Simulation summary

Crystal; Symmetry; System; Theory; Remark; Result; experiment
LaRu2Si2B; P4/mmm; -; BEEF-vdW; -; energy of formation -0.64 eV per atom; -
LaZr2Ir2; I4/mmm; -; r2SCAN+SOC; -; density of states within about 0.4 eV of the Fermi level 0.709 states/eV per atom; -
Sc2ZrAg6; C2/m; -; DFT-r2SCAN; -; states at the Fermi level 0.45 per eV per atom; -
CdZn3S2Se2; P3m1; -; DFT-PBEsol; -; elastic Debye temperature 270.6 K; -
SrMn2AsP; I4mm; calculated at 300 K; DFT-r2SCAN; -; "median free path (heat carriers) 16 nm; median speed (heat carriers) 2.2 km/s; median lifetime (heat carriers) 7.2 ps"; -
amorphous La52Nb34Ga14 oxide; -; -; DFT-r2SCAN; a learned potential made the glass; static dielectric constant 21.521; -
MnPd; P4/mmm; -; DFT-r2SCAN; -; "density of states within about 0.4 eV of the Fermi level 0.409 states/eV per atom; largest spin moment on one atom 4.279 μB"; MnPd (CuAuI type, P4/mmm): ordered moment 4.4 μB (for Mn, 298 K, neutron diffraction)
MgAu2F8; C2/m; (001)-plane biaxial strain: -3%; DFT-r2SCAN; -; calculated band gap 2.15 eV; -
half-Heusler TiIrSb; F-43m; calculated at 600 K; DFT-r2SCAN; -; "lattice thermal conductivity 10 W/(m K); isotopically pure lattice thermal conductivity 11 W/(m K); lattice thermal conductivity in 100 nm grains 6.3 W/(m K); lattice thermal diffusivity 4.9 mm²/s; isochoric heat capacity 2.11 MJ/(m³ K); heat capacity weighted anharmonic linewidth percent of frequency 0.97"; -
Sc2Se3; C2/m; point defect As_Se, 8j site at (0.25, 0.34, 0.76); DD-RSH-CAM; -; "transition level above valence band (+3/+2) 0.20 eV; transition level below conduction band (+3/+2) 1.45 eV; transition level above valence band (+2/+1) 0.25 eV; transition level below conduction band (+2/+1) 1.39 eV; transition level above valence band (+1/0) 0.26 eV; transition level below conduction band (+1/0) 1.39 eV"; -
Ag2ScBO4; I-4; -; DFT-HSE06; -; calculated band gap 2.37 eV; -
YNi3ZnAl; P2/m; -; DFT-r2SCAN; -; "colour CIELAB (L*) 81; colour CIELAB (a*) -2; colour CIELAB (b*) 7; colour CIELAB (C*) 7"; -